Calculated properties

Crystal & Space group & System & Theory & Remark & Result \\
\hline
LaMn2Si2B & P4/mmm & - & r2SCAN & - & absorption of a small sphere in water (400 to 700 nm) 15 μm²/μm³; absorption of a small sphere in water (700 to 1350 nm) 5.2 μm²/μm³ \\
monoclinic CuNiSe$_{4}$ & No. 12 & - & r2SCAN & - & unscreened plasma energy of free electrons 4.68 eV; least unscreened plasma energy over polarisations 3.56 eV; lowest plasmon 20.50 eV; plasmonic quality −ε1/ε2 at 633 nm 0.77; sunlight absorbed by an opaque piece 31 %; daylight through a 10 nm film 24 % \\
orthorhombic Sc$_{2}$NiPt$_{2}$Cu & No. 72 & - & r2SCAN & - & mean Bader basin volume (Sc) 10.5 Å³; mean Bader basin volume (Ni) 13.0 Å³; mean Bader basin volume (Pt) 25.4 Å³; mean Bader basin volume (Cu) 12.8 Å³ \\
orthorhombic CaMgGe & No. 62 & - & HSE06 + spin-orbit coupling & - & undoped conductivity over relaxation time (c, 600 K) 0.39 ×10¹⁸ per Ω m s; undoped conductivity over relaxation time (c, 900 K) 1.7 ×10¹⁸ per Ω m s \\
monoclinic KBaBO$_{3}$ & No. 12 & - & evGW@r2SCAN & - & calculated band gap 6.48 eV \\
wurtzite indium nitride & - & hole-type charge carriers & r2SCAN + spin-orbit coupling & The undoped crystal's own electrons and holes change the coefficient by 10 μV/K or more up to 10¹⁹ per cm³ at 300 K, up to 10²⁰ at 600 K and up to 10²⁰ at 900 K, and the second set's often at heavier doping and lower temperature too. Those values, of which some even have their sign reversed, hang on the gap, and on giving electrons and holes the same relaxation time. r2SCAN usually makes a gap too narrow. HSE06 gives these bands a gap of 0.68 eV & Seebeck coefficient at 600 K (doping 1e+18 per cm³) -85 μV/K; Seebeck coefficient at 600 K (doping 1e+19 per cm³) 0 μV/K; Seebeck coefficient at 600 K (doping 1e+20 per cm³) 277 μV/K; Seebeck coefficient at 600 K (doping 1e+21 per cm³) 140 μV/K \\
hexagonal Pr$_{3}$Ni$_{13}$B$_{2}$ & No. 191 & - & r2SCAN & - & states at the Fermi level per eV per atom of its element (Pr 5d) 0.29; states at the Fermi level per eV per atom of its element (Ni 3d) 0.52; states at the Fermi level per eV per atom of its element (B 2p) 0.19 \\
orthorhombic IrSi$_{2}$ & No. 64 & - & r2SCAN & - & permittivity at 633 nm (ε1) 3.4; permittivity at 633 nm (ε2) 12 \\